We ran r2SCAN+rVV10 with HSE06 band edges on Sb2Te3 on WS2 (remark: this method failed a lab check: barrier for holes) and found that its hole barrier from the lower sheet into the upper is -0.655 eV.

We ran r2SCAN+rVV10 with HSE06 band edges on a CdBr2/MoS2 heterobilayer (remark: this method failed a lab check: barrier for holes) and found that its hole barrier from the lower sheet into the upper is 1.66 eV.

When PtSe2 on MoTe2 is calculated with r2SCAN+rVV10 with HSE06 band edges (remark: this method failed a lab check: barrier for holes), the hole barrier from the lower sheet into the upper is 0.644 eV.

We ran r2SCAN+rVV10 with HSE06 band edges on a MoSSe/W0.25Mo0.75Se2 heterobilayer (remark: this method failed a lab check: barrier for holes) and found that its hole barrier from the lower sheet into the upper is 0.0711 eV.

We ran r2SCAN+rVV10 with HSE06 band edges on a W0.75Mo0.25Te2/MoTeS heterobilayer (remark: unreliable, as it has next to no gap; this method failed a lab check: barrier for holes) and found that its hole barrier from the lower sheet into the upper is -1.252 eV.

When a MoTe2/W0.5Mo0.5Se2 heterobilayer is calculated with r2SCAN+rVV10 with HSE06 band edges (remark: this method failed a lab check: barrier for holes), the hole barrier from the lower sheet into the upper is -0.339 eV.

We ran r2SCAN+rVV10 with HSE06 band edges on a HfSSe/W0.25Mo0.75Te2 heterobilayer (remark: this method failed a lab check: barrier for holes) and found that its hole barrier from the lower sheet into the upper is 1.11 eV.

We ran r2SCAN+rVV10 with HSE06 band edges on GeSe on InSe (remark: this method failed a lab check: barrier for holes) and found that its hole barrier from the lower sheet into the upper is -1.45 eV.

When a PbI2/GaSe heterobilayer is calculated with r2SCAN+rVV10 with HSE06 band edges (remark: this method failed a lab check: barrier for holes), the hole barrier from the lower sheet into the upper is 0.456 eV.

We ran r2SCAN+rVV10 with HSE06 band edges on a Ca(OH)2/SnS heterobilayer (remark: this method failed a lab check: barrier for holes) and found that its hole barrier from the lower sheet into the upper is 1.19 eV.

We ran r2SCAN+rVV10 with HSE06 band edges on a W0.25Mo0.75S2/PtTe2 heterobilayer (remark: this method failed a lab check: barrier for holes) and found that its hole barrier from the lower sheet into the upper is 1.50 eV.

When a BN/PtTeSe heterobilayer is calculated with r2SCAN+rVV10 with HSE06 band edges (remark: this method failed a lab check: barrier for holes), the hole barrier from the lower sheet into the upper is 1.09 eV.

When a PdS2/MoTe2 heterobilayer is calculated with r2SCAN+rVV10 with HSE06 band edges (remark: this method failed a lab check: barrier for holes), the hole barrier from the lower sheet into the upper is 1.082 eV.

When a ZrNCl/MoS2 heterobilayer is calculated with r2SCAN+rVV10 with HSE06 band edges (remark: this method failed a lab check: barrier for holes), the hole barrier from the lower sheet into the upper is 1.168 eV.

When a HfSeS/MoTe2 heterobilayer is calculated with r2SCAN+rVV10 with HSE06 band edges (remark: this method failed a lab check: barrier for holes), the hole barrier from the lower sheet into the upper is 0.980 eV.

When a PtSe2/W0.25Mo0.75Se2 heterobilayer is calculated with r2SCAN+rVV10 with HSE06 band edges (remark: this method failed a lab check: barrier for holes), the hole barrier from the lower sheet into the upper is 0.290 eV.

We ran r2SCAN+rVV10 with HSE06 band edges on a MoSTe/WSTe heterobilayer (remark: this method failed a lab check: barrier for holes) and found that its hole barrier from the lower sheet into the upper is 0.132 eV.

We ran r2SCAN+rVV10 with HSE06 band edges on an In2Se3-tet/BiI3 heterobilayer (remark: this method failed a lab check: barrier for holes) and found that its hole barrier from the lower sheet into the upper is -1.31 eV.

We ran r2SCAN+rVV10 with HSE06 band edges on HfNI on ZrS3 (remark: this method failed a lab check: barrier for holes) and found that its hole barrier from the lower sheet into the upper is -1.410 eV.

When an InSe/phosphorene heterobilayer is calculated with r2SCAN+rVV10 with HSE06 band edges (remark: this method failed a lab check: barrier for holes), the hole barrier from the lower sheet into the upper is 1.078 eV.

When a SnS/BiI3 heterobilayer is calculated with r2SCAN+rVV10 with HSE06 band edges (remark: this method failed a lab check: barrier for holes), the hole barrier from the lower sheet into the upper is -1.671 eV.

When CdPSe3 on HfNI is calculated with r2SCAN+rVV10 with HSE06 band edges (remark: this method failed a lab check: barrier for holes), the hole barrier from the lower sheet into the upper is 1.007 eV.

We ran r2SCAN+rVV10 with HSE06 band edges on a ZrS2/W0.75Mo0.25Te2 heterobilayer (remark: unreliable, as it has next to no gap; this method failed a lab check: barrier for holes) and found that its hole barrier from the lower sheet into the upper is 1.93 eV.